Simulation summary

rVV10 gives trigonal S2 Se4 Sn2 Zr1 in P3m1 (uniaxial strain ∥ [0001]: -2.4%) a volume of 25.2 Å³ per atom.

PBEsol gives NbPd2 in Immm a formation energy of -0.46 eV per atom.

HSE06 gives orthorhombic Au1 Cs4 I3 in Cmmm a computed band gap of 3.99 eV.

r2SCAN gives ZrTaMn2 in P4/mmm (remark: metallic, and in good metals electrons carry most of the heat) a bulk over shear modulus of 2.37, a longitudinal sound speed of 5.31 km/s, a transverse sound speed of 2.76 km/s, a mean sound speed of 3.09 km/s, a Debye temperature of 372 K and a minimum lattice thermal conductivity of 0.99 W/(m K).

MS1 predicts that monoclinic Ca5 S4 Se1 in C2/m (remark: doubtful: it includes the strain energy of another functional's geometry) has a formation energy of -2.27 eV per atom.

r2SCAN predicts that monoclinic Ag1 Al2 Cu3 in C2/c has an interband ε2 (0.5 eV) of 112, an interband ε2 (0.75 eV) of 69, an interband ε2 (1 eV) of 33, an interband ε2 (1.25 eV) of 15, an interband ε2 (1.5 eV) of 15 and an interband ε2 (2 eV) of 18.

r2SCAN gives monoclinic C3 Ti2 W3 in C2/m a shear modulus of 163 GPa and a Young's modulus of 414 GPa.

r2SCAN+U+rVV10 gives rhombohedral Ag2 Cl6 Mo1 Tl1 in R3̄ a formation energy of -0.98 eV per atom.

r2SCAN gives rhombohedral Al5 As3 In2 Sb4 in R3m (under 1 GPa pressure) a lowest optical phonon at the zone centre (negative if imaginary) of 28.03 cm⁻¹.

r2SCAN predicts that monoclinic Ge1 O5 Sr1 Zr1 in C2/c has a quadrupole coupling size (Zr) of 69.9 MHz, a highest NQR line (Zr) of 20.7 MHz, a field gradient Vzz (Ge) of 2.13 ×10²¹ V/m², a field gradient's asymmetry (Ge) of 0.74, a quadrupole coupling size (Ge) of 10.1 MHz and a highest NQR line (Ge) of 1.60 MHz.

r2SCAN predicts that Hf2TaVGe2 in Immm has a formation energy of -0.67 eV per atom.

r2SCAN predicts that BeSO4 in I-4 (at 300 K) has a median free path (heat carriers) of 23 nm, a median speed (heat carriers) of 4.1 km/s and a median lifetime (heat carriers) of 5.1 ps.